Simulation summary

r2SCAN run on Ti₂Co₅GaB₂ (P4/mbm, No. 127) finished: nearest neighbours (Co–B) = 2.03 Å, nearest neighbours (Co–Ga) = 2.44 Å, nearest neighbours (Ti–B) = 2.44 Å
r2SCAN run on La₂PtAgZn (P2₁/m, No. 11) finished: reflectance (450 nm) = 41 %, reflectance (550 nm) = 54 %, reflectance (633 nm) = 58 %, reflectance (650 nm) = 59 %
r2SCAN+U+rVV10 run on RbPbCo₂Cl₈ (R-3, No. 148) finished: mean Bader basin volume (Rb) = 29.2 Å³, mean Bader basin volume (Pb) = 21.8 Å³, mean Bader basin volume (Co) = 12.5 Å³, mean Bader basin volume (Cl) = 30.8 Å³
r2SCAN+rVV10 run on CaSn2Sb2 (Cmcm) finished: states at the Fermi level per eV per atom of its element (Ca 3d) = 0.16, states at the Fermi level per eV per atom of its element (Sn 5s) = 0.060, states at the Fermi level per eV per atom of its element (Sn 5p) = 0.22, states at the Fermi level per eV per atom of its element (Sb 5s) = 0.023, states at the Fermi level per eV per atom of its element (Sb 5p) = 0.37
r2SCAN+rVV10 run on C12H22BN (P21) finished: elastic constant (C46) = -0.3 GPa
LDA run on UGeTe(1 0 0) slab (I4/mmm, No. 139), film thickness 6.1 Å finished: work function = 4.07 eV
r2SCAN run on LuSi₂(0 6 1) slab (Cmcm, No. 63) finished: work function = 4.10 eV
PET-OMAD-S (machine-learned potential) run on BaCu₄As₂ (Cmmm, No. 65), pressure: 20 GPa finished: lowest optical phonon at the zone centre (negative if imaginary) = 45.84 cm⁻¹
rVV10 run on As₄Se₃ (R-3m, No. 166), pressure: 1.5 GPa finished: lowest optical phonon at the zone centre (negative if imaginary) = 33.72 cm⁻¹
r2SCAN+D3(BJ) run on C₁₃H₁₀N₄O₅ (C2, No. 5) (remark: doubtful: the k-points may have missed a band edge, or a crossing of bands) finished: electron effective mass = 3.88 m_e
mBEEF run on InGa₃P₂As₂ (Amm2, No. 38), Sn substituting for As, on 1 of 8 sublattice sites (remark: doubtful: it includes the strain energy of another functional's geometry) finished: substitution energy = 1.94 eV
r2SCAN+rVV10 run on CaPb₂Cl₆ (P4₂/mnm, No. 136) finished: hole mass (in the ab plane) = 2.6 m_e, hole mass (along c) = 0.94 m_e